crystal, symmetry, functional, result
La2Rh3Ir3B4, No. 10, r²SCAN, imaginary part of the interband dielectric function at 0.5 eV 26; imaginary part of the interband dielectric function at 0.75 eV 25; imaginary part of the interband dielectric function at 1 eV 22; imaginary part of the interband dielectric function at 1.25 eV 21; imaginary part of the interband dielectric function at 1.5 eV 25; imaginary part of the interband dielectric function at 2 eV 19
CaSc5In3, No. 193, r²SCAN, "plasma frequency ω_p 1.91 eV; Fermi velocity v_F (rms) 2.23 ×10⁵ m/s; resistivity–mean free path product (ρλ) 35.3 ×10⁻¹⁶ Ω m²; smallest intraband plasma frequency 1.61 eV; ω_p,max 2.41 eV; ρλ product along the best axis 21.1 ×10⁻¹⁶ Ω m²"